DFT results

We ran r2SCAN+rVV10 on trigonal MgI₂(0001) covered by rhombohedral Zr₃O(0001) and found that its shortest distance across is 3.04 Å and its interface dipole is 1.37 eV.

We ran r2SCAN+rVV10 on PuCe₃Rb₄Te₈ in R3̄m, rhombohedral and found that its other spins edge below the valence band top is 0.03 eV and its other spins edge above the conduction band bottom is 0.59 eV.

When Rb3WF8 in Cmc21 is calculated with r2SCAN+U shifted to the HSE06 gap, the theoretical onset above band gap is 1.56 eV, the onset of direct absorption at 10 per μm is 6.19 eV, the direct absorption at 589 nm is 0.28 per μm and the efficiency of an ideal solar cell 0.5 μm thick by direct absorption is 0.6 %.

We ran r²SCAN on Al₂FeCa in Cmcm, orthorhombic and found that its energy of formation is -0.1 eV per atom.

We ran rev-vdW-DF2 on Sn₂Bi₂S₅ in Pnma, orthorhombic and found that its volume is 25 Å³ per atom.

We ran r2SCAN+rVV10 on FeCsS₂ in Immm, orthorhombic and found that its field gradient Vzz (Cs) is 6.51 ×10²¹ V/m², its field gradient's asymmetry (Cs) is 0.12, its quadrupole coupling size (Cs) is 0.540 MHz, its highest NQR line (Cs) is 0.116 MHz, its field gradient Vzz (Fe) is -2.05 ×10²¹ V/m² and its field gradient's asymmetry (Fe) is 0.18.

When the La_Hf-Al_Hf associate in ordered Hf₀.₅Zr₀.₅O₂ in Pc, monoclinic (an ordered alloy) is calculated with HSE (remark: the host may rearrange around Al_Hf–La_Hf(0)), the binding energy (positive if they attract) (between neutral defects) is 1.59 eV.

When HfSe₂ monolayer/Cu₃Au(111) is calculated with r2SCAN+rVV10, the unrelaxed work of separation is 0.673 J/m², the spacing is 2.619 Å, the work function of the contact is 5.113 eV and the change of vacuum level on adding the sheet is -0.311 eV.

We ran r2SCAN+U on Mo₃Ba₄O₁₀ in I4/mmm, tetragonal and found that its theoretical least direct gap is 0.89 eV.

When electrons in BaBi2O6 in Fddd is calculated with HSE06 + SOC, the Seebeck coefficient at 300 K (doping 1e+18 per cm³) is -392 μV/K, the Seebeck coefficient at 300 K (doping 1e+19 per cm³) is -202 μV/K and the Seebeck coefficient at 300 K (doping 1e+20 per cm³) is -64 μV/K.

When CaPu2F7 in R-3m is calculated with HSE, the theoretical gap of one spin is 8.83 eV.

We ran r2SCAN + SOC on CoPt3 in Pm-3m and found that its orbital moments (spins along a, Co) is 0.063 μB and its orbital moments (spins along a, Pt) is 0.046 μB.

We ran r2SCAN + SOC on electrons in Ag2PtF6 in R-3 (remark: The electrons are so heavy that they may hop rather than move in bands, which the calculation assumes) and found that its highest power factor over relaxation time (300 K) is 15 ×10¹⁰ W/(m K² s), its highest power factor over relaxation time (600 K) is 14 ×10¹⁰ W/(m K² s) and its highest power factor over relaxation time (900 K) is 12 ×10¹⁰ W/(m K² s).

We ran r²SCAN on the (110) surface of LiSi2N3 in Cc (remark: may be polar) and found that its surface energy is 2.2 J/m².

When Au₄Pt₃Ni in R3̄m, rhombohedral is calculated with EAM (force field), the elastic constant C44 is 41.87 GPa, the highest zone-centre vibration of the computed cell is 173.2 cm⁻¹, the energy of mixing from PtAu and NiAu in the R-3m structure is -13.55 meV/atom, the Poisson's ratio (Hill average) is 0.404, the longitudinal speed of sound in a polycrystal is 3.719 km/s and the transverse speed of sound in a polycrystal is 1.495 km/s.

When ZnMgLaGe₂ in I4̄m2, tetragonal is calculated with r²SCAN, the mean Bader charge (La) is 1.46 e, the mean Bader charge (Mg) is 1.55 e, the mean Bader charge (Zn) is -0.16 e and the mean Bader charge (Ge) is -1.43 e.

We ran MACE-MPA-0 (machine-learned potential) on VCs₂OF₅ in I4mm, tetragonal and found that its shear modulus (Hill average) is 2.69 GPa, its Young's modulus (Hill average) is 7.52 GPa, its elastic constant C11 is 20.40 GPa, its elastic constant C12 is 7.51 GPa, its elastic constant C13 is 9.65 GPa and its elastic constant C33 is 18.53 GPa.

We ran r²SCAN on Na₂C₂ in I4₁/acd, tetragonal and found that its mean Bader charge (Na) is 0.85 e and its mean Bader charge (C) is -0.85 e.

When SrGaGeH in P3m1 is calculated with r2SCAN+rVV10, the density is 5.08 g/cm³, the energy above competing phases is -51 meV/atom and the cohesive energy is 3.45 eV/atom.

We ran r²SCAN on RuTi₂O₆ in P4₂/mnm, tetragonal and found that its largest atomic moment is 1.10 μB, its magnetisation is 0.00 T and its lead of parallel spins over the best other order is -15 meV per magnetic atom.

When Zn₄CsP₃ in P4/mmm, tetragonal is calculated with r2SCAN's bands fitted to HSE06's (with spin-orbit coupling), the band gap of the bands used, in HSE06 with spin-orbit coupling is 0.87 eV.

When SnCo₆Y₁₂ in Im3̄, cubic is calculated with r²SCAN, the mean Bader charge (Y) is 1.25 e, the mean Bader charge (Co) is -1.87 e and the mean Bader charge (Sn) is -2.41 e.

When mobile holes (h⁺) in PdSb₂ in Pa3̄, cubic is calculated with r2SCAN + SOC (remark: The undoped crystal's own electrons and holes change the coefficient by 10 μV/K or more up to 10²¹ per cm³ at 300 K, up to 10²¹ at 600 K and up to 10²¹ at 900 K, and the second set's often at heavier doping and lower temperature too. Those values hang on the overlap, and on giving electrons and holes the same relaxation time. HSE06 gives these bands no gap), the Seebeck coefficient at 900 K (doping 1e+18 per cm³) is 25 μV/K, the Seebeck coefficient at 900 K (doping 1e+19 per cm³) is 25 μV/K, the Seebeck coefficient at 900 K (doping 1e+20 per cm³) is 26 μV/K and the Seebeck coefficient at 900 K (doping 1e+21 per cm³) is 29 μV/K.

When orthorhombic CuGeO3 in Pmma is calculated with r2SCAN+U+rVV10, the energy of formation is -1.4 eV per atom.

We ran r²SCAN on ordered Mg₀.₅Zn₂.₅Ag₂ in P4/mmm, tetragonal and found that its permittivity at 633 nm (ε1) is -18 and its permittivity at 633 nm (ε2) is 18.

We ran r²SCAN on NiIr8 in I4/mmm and found that its electron phonon coupling lambda is 0.46, its three lowest branches share of lambda is 11 %, its superconducting temperature is 0.91 K, its superconducting temperature anisotropic is 0.99 K, its superconducting temperature by McMillan's formula is 1.0 K and its superconducting temperature by Allen and Dynes formula is 1.0 K.

We ran r²SCAN on Nb₆O (110) in C2/m, monoclinic (Nb-terminated, with Nb and Nb beneath) and found that its work function is 3.8 eV.

We ran r²SCAN on GaTa₄Ge in P4/mcc, tetragonal and found that its elastic constant (C11) is 336 GPa, its elastic constant (C12) is 162 GPa, its elastic constant (C13) is 140 GPa, its elastic constant (C33) is 337 GPa, its elastic constant (C44) is 148 GPa and its elastic constant (C66) is 128 GPa.

We ran r²SCAN on InHf₂N in P6₃/mmc, hexagonal (+3% biaxial strain in the (11-20) plane) and found that its strain normal to the (11-20) plane is -1.632 %.

We ran r2SCAN+rVV10 on GaTeCl in Pnnm, orthorhombic and found that its bulk modulus is 22 GPa.

We ran r²SCAN on gurimite (V₂Ba₃O₈) and found that its energy of formation is -3.1 eV per atom.

When Ba₃Ti₃O₁₂B₂ in P31m, trigonal is calculated with r2SCANh, of the electrons alone, at long wavelengths, the birefringence is 0.056 and the refractive index is 2.025.